DFT results

crystal	space group	method	result
Ga$_{4}$Ni$_{5}$Sr$_{2}$	Fmmm, orthorhombic	r2SCAN meta-GGA	energy above hull 31 meV/atom; cohesive energy 3.86 eV/atom; states at Fermi level 0.52 per eV per atom; unenhanced Sommerfeld coefficient 13.4 mJ/(mol K²); density 6.62 g/cm³
Bi$_{6}$Sr$_{5}$Ba$_{5}$	Amm2, orthorhombic	r²SCAN+rVV10	energy above hull 9 meV/atom; cohesive energy 3.38 eV/atom; states at Fermi level 0.004 per eV per atom; unenhanced Sommerfeld coefficient 0.14 mJ/(mol K²); density 6.05 g/cm³; formation energy with spin-orbit coupling -1.099 eV/atom
Cs4PaO5	I4	r²SCAN+rVV10	energy above hull 38 meV/atom; cohesive energy 4.71 eV/atom; states at Fermi level 0.68 per eV per atom; unenhanced Sommerfeld coefficient 16.1 mJ/(mol K²); density 5.87 g/cm³; formation energy with spin-orbit coupling -2.333 eV/atom
Ga$_{6}$IrNi$_{5}$	C2/m, monoclinic	r2SCAN meta-GGA	energy above hull 62 meV/atom; cohesive energy 4.31 eV/atom; states at Fermi level 0.49 per eV per atom; unenhanced Sommerfeld coefficient 13.8 mJ/(mol K²); density 10.16 g/cm³; formation energy with spin-orbit coupling -0.353 eV/atom
SnIn$_{5}$Pt$_{3}$	C2/c, monoclinic	r2SCAN meta-GGA	energy above hull 0.0 meV/atom; cohesive energy 4.18 eV/atom; states at Fermi level 0.34 per eV per atom; unenhanced Sommerfeld coefficient 7.29 mJ/(mol K²); density 10.77 g/cm³; formation energy with spin-orbit coupling -0.578 eV/atom
Ba2AuAl2	C2/c	r2SCAN meta-GGA	energy above hull 100 meV/atom; cohesive energy 3.36 eV/atom; states at Fermi level 0.59 per eV per atom; unenhanced Sommerfeld coefficient 7.00 mJ/(mol K²); density 5.64 g/cm³; formation energy with spin-orbit coupling -0.441 eV/atom
YCa$_{3}$S$_{4}$	Pmmm, orthorhombic	r2SCAN meta-GGA	energy above hull 17 meV/atom; cohesive energy 5.17 eV/atom; states at Fermi level 0.25 per eV per atom; unenhanced Sommerfeld coefficient 4.64 mJ/(mol K²); density 3.13 g/cm³
Pt$_{3}$ScLa$_{2}$Si$_{4}$	P$\bar{4}$m2, tetragonal	r2SCAN meta-GGA	energy above hull 59 meV/atom; cohesive energy 5.90 eV/atom; states at Fermi level 0.40 per eV per atom; unenhanced Sommerfeld coefficient 9.4 mJ/(mol K²); density 8.81 g/cm³; formation energy with spin-orbit coupling -1.133 eV/atom